First-principles data

amorphous Zr–Ti–Al–Hf–O (10.8 at.% Zr, 9.8 at.% Ti, 9.1 at.% Al, 5.2 at.% Hf and 65.2 at.% O) by r2SCAN+rVV10 (remark: a learned potential made the glass) => lattice vibrational entropy at room temperature 2.06 k_B per atom, energy of zero-point motion 75.3 meV/atom
amorphous SiN:H (78 at.% Si, 6 at.% N and 16 at.% H, density 2.285 g/cm³) by r2SCAN+rVV10 (remark: a learned potential made the glass) => lattice vibrational entropy at room temperature 2.10 k_B per atom, energy of zero-point motion 88.5 meV/atom
amorphous GeSbSe (atomic ratio Ge:Sb:Se = 50:11:39) by r2SCAN+rVV10 (remark: a learned potential made the glass) => lattice vibrational entropy at room temperature 4.79 k_B per atom, energy of zero-point motion 26.5 meV/atom
amorphous Nb–Ti–O (19 at.% Nb, 11.2 at.% Ti and 69.8 at.% O) by r2SCAN+rVV10 (remark: a learned potential made the glass) => lattice vibrational entropy at room temperature 2.25 k_B per atom, energy of zero-point motion 72.8 meV/atom
amorphous AsS by r2SCAN+rVV10 (remark: a learned potential made the glass) => lattice vibrational entropy at room temperature 4.19 k_B per atom, energy of zero-point motion 35.9 meV/atom
amorphous SiTe (atomic ratio Si:Te = 28:72) by r2SCAN+rVV10 (remark: a learned potential made the glass) => lattice vibrational entropy at room temperature 5.17 k_B per atom, energy of zero-point motion 28.7 meV/atom
amorphous In57Ga33Si10 oxide by r2SCAN+rVV10 (remark: a learned potential made the glass) => lattice vibrational entropy at room temperature 2.48 k_B per atom, energy of zero-point motion 68.8 meV/atom
amorphous Ni50Si32Co18 by DFT (r2SCAN) (remark: a learned potential made the glass; some cells are partly ordered) => lattice vibrational entropy at room temperature 3.27 k_B per atom, energy of zero-point motion 43.1 meV/atom